Simulation summary

[HSE06 + spin-orbit coupling] monoclinic arsenic triselenide: undoped Seebeck coefficient (900 K) = 2 μV/K
[r2SCAN + spin-orbit coupling] Mg2BaSb2 (P-3m1, No. 164) (remark: The undoped crystal's own electrons and holes change the coefficient by 10 μV/K or more up to 10¹⁸ per cm³ at 900 K, and the second set's often at heavier doping and lower temperature too. Those values hang on the gap, and on giving electrons and holes the same relaxation time. r2SCAN usually makes a gap too narrow. HSE06 gives these bands a gap of 1.14 eV): undoped Seebeck coefficient (a, 600 K) = -286 μV/K, undoped Seebeck coefficient (a, 900 K) = -234 μV/K, undoped Seebeck coefficient (c, 600 K) = 594 μV/K, undoped Seebeck coefficient (c, 900 K) = 469 μV/K
[r2SCAN + spin-orbit coupling] SnPtSe4 (C2/m, No. 12) (remark: The undoped crystal's own electrons and holes change the coefficient by 10 μV/K or more up to 10¹⁹ per cm³ at 900 K, and the second set's often at heavier doping and lower temperature too. Those values hang on the gap, and on giving electrons and holes the same relaxation time. r2SCAN usually makes a gap too narrow. HSE06 gives these bands a gap of 0.99 eV): undoped Seebeck coefficient (best conducting, 600 K) = 362 μV/K, undoped Seebeck coefficient (best conducting, 900 K) = 253 μV/K, undoped Seebeck coefficient (second, 600 K) = -393 μV/K, undoped Seebeck coefficient (second, 900 K) = -216 μV/K, undoped Seebeck coefficient (third, 600 K) = 21 μV/K, undoped Seebeck coefficient (third, 900 K) = 34 μV/K
[r2SCAN + spin-orbit coupling] molybdenum disulfide (P-6m2, No. 187): undoped Seebeck coefficient (900 K) = -109 μV/K
[r2SCAN + spin-orbit coupling] PtSi3As2 (P1, No. 1) (remark: The undoped crystal's own electrons and holes change the coefficient by 10 μV/K or more up to 10¹⁸ per cm³ at 600 K and up to 10¹⁹ at 900 K, and the second set's often at heavier doping and lower temperature too. Those values, of which some even have their sign reversed, hang on the gap, and on giving electrons and holes the same relaxation time. r2SCAN usually makes a gap too narrow. HSE06 gives these bands a gap of 0.76 eV): undoped Seebeck coefficient (third, 600 K) = -263 μV/K, undoped Seebeck coefficient (third, 900 K) = -172 μV/K
[HSE06 + spin-orbit coupling] ZrCu2Te3 (C2/m, No. 12): undoped Seebeck coefficient (third, 300 K) = 10 μV/K, undoped Seebeck coefficient (third, 600 K) = 36 μV/K, undoped Seebeck coefficient (third, 900 K) = 74 μV/K
[r2SCAN + spin-orbit coupling] SbAsTeSe2 (R3m, No. 160) (remark: The undoped crystal's own electrons and holes change the coefficient by 10 μV/K or more up to 10¹⁹ per cm³ at 600 K and up to 10²⁰ at 900 K, and the second set's often at heavier doping and lower temperature too. Those values hang on the gap, and on giving electrons and holes the same relaxation time. r2SCAN usually makes a gap too narrow. HSE06 gives these bands a gap of 0.32 eV): undoped Seebeck coefficient (300 K) = -96 μV/K
[r2SCAN + spin-orbit coupling] Hg4MgSe5 (I-4m2, No. 119) (remark: The undoped crystal's own electrons and holes change the coefficient by 10 μV/K or more up to 10¹⁹ per cm³ at 300 K, up to 10²⁰ at 600 K and up to 10²⁰ at 900 K, and the second set's often at heavier doping and lower temperature too. Those values, of which some even have their sign reversed, hang on the gap, and on giving electrons and holes the same relaxation time. r2SCAN can close a real gap. HSE06 gives these bands a gap of 0.32 eV): undoped Seebeck coefficient (a, 300 K) = -70 μV/K, undoped Seebeck coefficient (a, 600 K) = -64 μV/K, undoped Seebeck coefficient (a, 900 K) = -61 μV/K, undoped Seebeck coefficient (c, 300 K) = -93 μV/K, undoped Seebeck coefficient (c, 600 K) = -106 μV/K, undoped Seebeck coefficient (c, 900 K) = -109 μV/K
[r2SCAN + spin-orbit coupling] Fe4TiSi3 (P4/mmm, No. 123) (remark: The undoped crystal's own electrons and holes change the coefficient by 10 μV/K or more up to 10¹⁹ per cm³ at 300 K, up to 10²⁰ at 600 K and up to 10²⁰ at 900 K, and the second set's often at heavier doping and lower temperature too. Those values hang on the gap, and on giving electrons and holes the same relaxation time. HSE06 gives these bands a gap of 1.10 eV): undoped Seebeck coefficient (a, 300 K) = 235 μV/K, undoped Seebeck coefficient (a, 600 K) = 177 μV/K, undoped Seebeck coefficient (a, 900 K) = 151 μV/K, undoped Seebeck coefficient (c, 300 K) = 84 μV/K, undoped Seebeck coefficient (c, 600 K) = -28 μV/K, undoped Seebeck coefficient (c, 900 K) = -69 μV/K
[r2SCAN + spin-orbit coupling] TiMo2Se4S2 (P3m1) (remark: The undoped crystal's own electrons and holes change the coefficient by 10 μV/K or more up to 10²⁰ per cm³ at 300 K, up to 10²⁰ at 600 K and up to 10²¹ at 900 K, and the second set's often at heavier doping and lower temperature too. Those values, of which some even have their sign reversed, hang on the overlap, and on giving electrons and holes the same relaxation time. r2SCAN can close a real gap. HSE06 gives these bands a gap of 0.05 eV): undoped Seebeck coefficient (a, 300 K) = -40 μV/K, undoped Seebeck coefficient (a, 600 K) = -5 μV/K, undoped Seebeck coefficient (a, 900 K) = 26 μV/K
[r2SCAN + spin-orbit coupling] silver vanadium phosphorus oxide (C2/m, No. 12) (remark: The holes are so heavy that they may hop rather than move in bands, which the calculation assumes): undoped Seebeck coefficient (900 K) = -440 μV/K
[r2SCAN + spin-orbit coupling] Bi2Sr4O (P21/m, No. 11) (remark: The undoped crystal's own electrons and holes change the coefficient by 10 μV/K or more up to 10¹⁹ per cm³ at 600 K and up to 10²⁰ at 900 K, and the second set's often at heavier doping and lower temperature too. Those values, of which some even have their sign reversed, hang on the gap, and on giving electrons and holes the same relaxation time. r2SCAN usually makes a gap too narrow. HSE06 gives these bands a gap of 0.14 eV): undoped Seebeck coefficient (best conducting, 300 K) = -73 μV/K, undoped Seebeck coefficient (best conducting, 600 K) = -132 μV/K, undoped Seebeck coefficient (best conducting, 900 K) = -165 μV/K, undoped Seebeck coefficient (second, 300 K) = -248 μV/K, undoped Seebeck coefficient (second, 600 K) = -192 μV/K, undoped Seebeck coefficient (second, 900 K) = -155 μV/K
[r2SCAN + spin-orbit coupling] SnAuTb (P63mc, No. 186) (remark: The undoped crystal's own electrons and holes change the coefficient by 10 μV/K or more up to 10²⁰ per cm³ at 300 K, up to 10²⁰ at 600 K and up to 10²⁰ at 900 K, and the second set's often at heavier doping and lower temperature too. Those values, of which some even have their sign reversed, hang on the overlap, and on giving electrons and holes the same relaxation time. r2SCAN can close a real gap. In the DFT code and without spin-orbit coupling, HSE06 gives these bands no gap): undoped Seebeck coefficient (300 K) = -17 μV/K, undoped Seebeck coefficient (600 K) = -21 μV/K, undoped Seebeck coefficient (900 K) = -21 μV/K
[r2SCAN + spin-orbit coupling] Sr2SnTe3 (Immm) (remark: The undoped crystal's own electrons and holes change the coefficient by 10 μV/K or more up to 10¹⁸ per cm³ at 900 K, and the second set's often at heavier doping and lower temperature too. Those values hang on the gap, and on giving electrons and holes the same relaxation time. r2SCAN usually makes a gap too narrow. HSE06 gives these bands a gap of 1.56 eV): undoped Seebeck coefficient (900 K) = -358 μV/K
[r2SCAN + spin-orbit coupling] Sn2MgLa (I-42m, No. 121) (remark: The undoped crystal's own electrons and holes change the coefficient by 10 μV/K or more up to 10²¹ per cm³ at 300 K, up to 10²¹ at 600 K and up to 10²¹ at 900 K, and the second set's often at heavier doping and lower temperature too. Those values hang on the overlap, and on giving electrons and holes the same relaxation time. r2SCAN can close a real gap. HSE06 gives these bands no gap): undoped Seebeck coefficient (300 K) = 4 μV/K, undoped Seebeck coefficient (600 K) = 9 μV/K, undoped Seebeck coefficient (900 K) = 17 μV/K
[r2SCAN + spin-orbit coupling] Sr3As4 (Fdd2, No. 43) (remark: The undoped crystal's own electrons and holes change the coefficient by 10 μV/K or more up to 10¹⁸ per cm³ at 600 K and up to 10¹⁹ at 900 K, and the second set's often at heavier doping and lower temperature too. Those values, of which some even have their sign reversed, hang on the gap, and on giving electrons and holes the same relaxation time. r2SCAN usually makes a gap too narrow. HSE06 gives these bands a gap of 1.12 eV): undoped Seebeck coefficient (600 K) = -409 μV/K, undoped Seebeck coefficient (900 K) = -310 μV/K
[HSE06 + spin-orbit coupling] BiSbTe (Pnma, No. 62): undoped Seebeck coefficient (a, 300 K) = -93 μV/K, undoped Seebeck coefficient (a, 600 K) = -114 μV/K, undoped Seebeck coefficient (a, 900 K) = -137 μV/K, undoped Seebeck coefficient (b, 300 K) = 19 μV/K, undoped Seebeck coefficient (b, 600 K) = 23 μV/K, undoped Seebeck coefficient (b, 900 K) = 8 μV/K
[HSE06 + spin-orbit coupling] Cd4SeS3 (R3m, No. 160): undoped Seebeck coefficient (a, 900 K) = -535 μV/K, undoped Seebeck coefficient (c, 900 K) = -983 μV/K
[r2SCAN + spin-orbit coupling] Sn4RuMg (I4/mcm, No. 140) (remark: The undoped crystal's own electrons and holes change the coefficient by 10 μV/K or more up to 10²¹ per cm³ at 300 K, up to 10²¹ at 600 K and up to 10²¹ at 900 K, and the second set's often at heavier doping and lower temperature too. Those values, of which some even have their sign reversed, hang on the overlap, and on giving electrons and holes the same relaxation time. HSE06 gives these bands no gap): undoped Seebeck coefficient (300 K) = -1 μV/K, undoped Seebeck coefficient (600 K) = -2 μV/K, undoped Seebeck coefficient (900 K) = -1 μV/K
[r2SCAN + spin-orbit coupling] ZnCd2Se2S (Cmc21, No. 36): undoped Seebeck coefficient (900 K) = -641 μV/K
[r2SCAN + spin-orbit coupling] Cu2C3N3H3I2 (Cmc21) (remark: The undoped crystal's own electrons and holes change the coefficient by 10 μV/K or more up to 10¹⁹ per cm³ at 900 K, and the second set's often at heavier doping and lower temperature too. Those values hang on the gap, and on giving electrons and holes the same relaxation time. r2SCAN usually makes a gap too narrow. HSE06 gives these bands a gap of 2.00 eV): undoped Seebeck coefficient (a, 600 K) = 546 μV/K, undoped Seebeck coefficient (a, 900 K) = 421 μV/K, undoped Seebeck coefficient (b, 600 K) = 282 μV/K, undoped Seebeck coefficient (b, 900 K) = 300 μV/K, undoped Seebeck coefficient (c, 600 K) = 415 μV/K, undoped Seebeck coefficient (c, 900 K) = 322 μV/K
[r2SCAN+U + spin-orbit coupling] PtNiBa2O6 (P-3m1, No. 164) (remark: The undoped crystal's own electrons and holes change the coefficient by 10 μV/K or more up to 10¹⁹ per cm³ at 900 K, and the second set's often at heavier doping and lower temperature too. Those values, of which some even have their sign reversed, hang on the gap, and on giving electrons and holes the same relaxation time. HSE06 gives these bands a gap of 2.47 eV; The holes are so heavy that they may hop rather than move in bands, which the calculation assumes): undoped Seebeck coefficient (600 K) = -818 μV/K, undoped Seebeck coefficient (900 K) = -586 μV/K
[r2SCAN + spin-orbit coupling] ScNbIr2Sb2 (Pmn21) (remark: The undoped crystal's own electrons and holes change the coefficient by 10 μV/K or more up to 10¹⁸ per cm³ at 600 K and up to 10¹⁹ at 900 K, and the second set's often at heavier doping and lower temperature too. Those values, of which some even have their sign reversed, hang on the gap, and on giving electrons and holes the same relaxation time. HSE06 gives these bands a gap of 0.94 eV): undoped Seebeck coefficient (c, 300 K) = -304 μV/K, undoped Seebeck coefficient (c, 600 K) = -228 μV/K, undoped Seebeck coefficient (c, 900 K) = -202 μV/K
[HSE06 + spin-orbit coupling] SnCdCu2Se2S2 (C2, No. 5): undoped Seebeck coefficient (best conducting, 600 K) = -484 μV/K, undoped Seebeck coefficient (best conducting, 900 K) = -317 μV/K, undoped Seebeck coefficient (second, 600 K) = -450 μV/K, undoped Seebeck coefficient (second, 900 K) = -278 μV/K, undoped Seebeck coefficient (third, 600 K) = -455 μV/K, undoped Seebeck coefficient (third, 900 K) = -280 μV/K
[r2SCAN + spin-orbit coupling] defect chalcopyrite mercury gallium telluride (remark: The undoped crystal's own electrons and holes change the coefficient by 10 μV/K or more up to 10¹⁸ per cm³ at 900 K, and the second set's often at heavier doping and lower temperature too. Those values hang on the gap, and on giving electrons and holes the same relaxation time. r2SCAN usually makes a gap too narrow. HSE06 gives these bands a gap of 1.25 eV): undoped Seebeck coefficient (a, 600 K) = -393 μV/K, undoped Seebeck coefficient (a, 900 K) = -312 μV/K, undoped Seebeck coefficient (c, 600 K) = -403 μV/K, undoped Seebeck coefficient (c, 900 K) = -258 μV/K
[HSE06 + spin-orbit coupling] BiInS (C2/m): undoped Seebeck coefficient (300 K) = -84 μV/K, undoped Seebeck coefficient (600 K) = -37 μV/K, undoped Seebeck coefficient (900 K) = -20 μV/K
[r2SCAN + spin-orbit coupling] spinel SnInCuS4 (Imma, No. 74) (remark: The undoped crystal's own electrons and holes change the coefficient by 10 μV/K or more up to 10¹⁸ per cm³ at 600 K and up to 10¹⁹ at 900 K, and the second set's often at heavier doping and lower temperature too. Those values, of which some even have their sign reversed, hang on the gap, and on giving electrons and holes the same relaxation time. r2SCAN usually makes a gap too narrow. HSE06 gives these bands a gap of 1.32 eV): undoped Seebeck coefficient (600 K) = -307 μV/K, undoped Seebeck coefficient (900 K) = -252 μV/K
[HSE06 + spin-orbit coupling] CdAg2SiTeS3 (Cm, No. 8): undoped Seebeck coefficient (900 K) = -509 μV/K
[r2SCAN + spin-orbit coupling] MgGeSe2 (P-3m1, No. 164) (remark: The undoped crystal's own electrons and holes change the coefficient by 10 μV/K or more up to 10¹⁸ per cm³ at 900 K, and the second set's often at heavier doping and lower temperature too. Those values hang on the gap, and on giving electrons and holes the same relaxation time. r2SCAN usually makes a gap too narrow. HSE06 gives these bands a gap of 1.33 eV): undoped Seebeck coefficient (a, 600 K) = -538 μV/K, undoped Seebeck coefficient (a, 900 K) = -265 μV/K, undoped Seebeck coefficient (c, 600 K) = -249 μV/K, undoped Seebeck coefficient (c, 900 K) = -359 μV/K
[r2SCAN + spin-orbit coupling] Bi2SeS2 (Immm, No. 71) (remark: The undoped crystal's own electrons and holes change the coefficient by 10 μV/K or more up to 10¹⁹ per cm³ at 600 K and up to 10²⁰ at 900 K, and the second set's often at heavier doping and lower temperature too. Those values, of which some even have their sign reversed, hang on the gap, and on giving electrons and holes the same relaxation time. r2SCAN usually makes a gap too narrow. HSE06 gives these bands a gap of 0.41 eV): undoped Seebeck coefficient (a, 300 K) = -265 μV/K, undoped Seebeck coefficient (a, 600 K) = -264 μV/K, undoped Seebeck coefficient (a, 900 K) = -217 μV/K, undoped Seebeck coefficient (b, 300 K) = 86 μV/K, undoped Seebeck coefficient (b, 600 K) = 74 μV/K, undoped Seebeck coefficient (b, 900 K) = 41 μV/K
[HSE06 + spin-orbit coupling] NaCl-type barium telluride: undoped Seebeck coefficient (900 K) = -308 μV/K
[HSE06 + spin-orbit coupling] Ga3CuAs2Te2 (P-4m2, No. 115): undoped Seebeck coefficient (600 K) = -398 μV/K, undoped Seebeck coefficient (900 K) = -298 μV/K